DFT results

Calculations on Mg₇HgS₆Se₂ [P3m1] with PBEsol+U yield a unit cell volume of 380.1 Å³, a number of atoms in the cell of 16 and a volume per atom of 23.76 Å³. With MACE-MPA-0 (machine-learned potential), we obtain for AuLaS₂ [C2/m] a unit cell volume (8 atoms) of 230.8 Å³. Calculations on RaPbSe2 [R-3m] with r²SCANh yield a unit cell volume (hexagonal axes, Z = 3) of 413.9 Å³. Calculations on SnAuAg₂ [P3m1] with PET-OMat-S (machine-learned potential) yield a unit cell volume of 80.22 Å³ and a number of atoms in the cell of 4.